{"compound": "half-Heusler GdNiSb", "method": "r²SCAN", "shortest Gd–Ni distance [Å]": 2.76, "shortest Ni–Sb distance [Å]": 2.76}
{"compound": "tetragonal Mg3CuAu4", "space_group": "P4/mmm", "method": "r²SCAN", "shortest Cu–Au distance [Å]": 2.71, "shortest Mg–Au distance [Å]": 2.78}
{"compound": "monoclinic Cu2F3", "space_group": "C2/c", "method": "r²SCAN", "shortest Cu–F distance [Å]": 1.95}